Computed values

| formula | space group | theory | remark | mixing enthalpy with respect to R-3m ZnTe and R-3m ZnSe [meV per atom] |
|---|---|---|---|---|
| ordered ZnTe0.375Se0.625 | Cm, no. 8 | DFT (LDA) | doubtful: it includes the strain energy of another functional's geometry | 8.509 |